When interstitial Cl in amorphous Zr2Al2O7 (mean over sites) is calculated with HSE (remark: this method missed its lab check; a learned potential made the glass), the vertical trap level above the valence band edge for q = 0 → -1 is 3.11 eV and the unrelaxed charge transition level, energy below E_CBM, 0 → -1 in the 0 geometry is 2.16 eV.